Simulation summary

When MnPtSe4 [C2/m] (at 300 K) is calculated with r2SCAN+rVV10, the frequency ω at which the normalized cumulative κ_L reaches 50% is 56 1/cm and the frequency ω at which the normalized cumulative κ_L reaches 90% is 107 1/cm.
We ran DFT (r2SCAN) on Mg₃Pt [P6₃cm] and found that its G-modulus is 28 GPa and its Young's modulus E is 75 GPa.